{"compound": "ZnMo3Se4", "space_group": "P1", "method": "r2SCAN, on the structure from r2SCANh, of the electrons alone, at long wavelengths", "n (r²SCAN)": 3.719, "r2SCAN birefringence": 0.272}